First-principles data

GGA-PBEsol run on Ta4Ti2SnPb in C2 finished: unit-cell volume = 583.2 Å³, number of formula units Z = 4, volume per atom = 18.22 Å³
MS2 run on CaF2 in Fm-3m finished: unit-cell volume = 161.8 Å³, number of atoms in the cell = 12
r2SCAN+rVV10 run on PbSrTeO₆ in #149 finished: unit-cell volume (Z = 1) = 135.4 Å³
r2SCAN+rVV10 run on W₈TaKSe₆S₁₂ in #194 finished: unit-cell volume (Z = 2) = 1286 Å³
r²SCAN run on Ti₆C₂O in #136 finished: unit-cell volume = 229.7 Å³, number of formula units Z = 2
r²SCAN run on CrAuTe₂ in #166 finished: unit-cell volume (hexagonal axes, 12 atoms) = 340.9 Å³
MACE-MPA-0 (machine-learned potential) run on AgAuLaGe₂ in #119 finished: unit-cell volume = 212.9 Å³, number of formula units Z = 2
HSE run on SnZnCs₂ in #63 finished: unit-cell volume = 721.1 Å³, number of atoms in the cell = 16, volume per atom = 45.07 Å³
r2SCAN+rVV10 run on TlSbF₈ in #2 finished: unit-cell volume (Z = 1) = 134.4 Å³
r²SCAN run on La3Ti20N30 in P2/m finished: unit-cell volume (Z = 1) = 656.1 Å³, volume per atom = 12.38 Å³
GGA-PBEsol run on WSe₃ in #129 finished: unit-cell volume (Z = 2) = 267.3 Å³, volume per atom = 33.42 Å³
GGA-PBEsol run on MnCoAl2 in P4/mmm finished: unit-cell volume (4 atoms) = 47.12 Å³
SevenNet-l3i5 (machine-learned potential) run on PbK₂F₂Cl₂ in #139 finished: unit-cell volume (Z = 2) = 389.6 Å³
revTPSS run on Ti₂ZrSrO₇ in #5 finished: unit-cell volume (Z = 2) = 328.7 Å³
r2SCAN+rVV10 run on Be₂HgTe₃ in #119 finished: unit-cell volume (12 atoms) = 313.3 Å³
PET-MAD-S 1.6 (machine-learned potential) run on Cd₂RbKO₃ in #166 finished: unit-cell volume (hexagonal axes) = 560.7 Å³, number of formula units Z = 3, volume per atom = 26.70 Å³